formula  space group  method  result
YNi6Si4  P-6m2  r²SCAN  cell volume (Z = 1) 136.8 Å³
Sr2ZnWO6  Fm-3m  rev-vdW-DF2  cell volume 509.7 Å³; number of atoms in the cell 40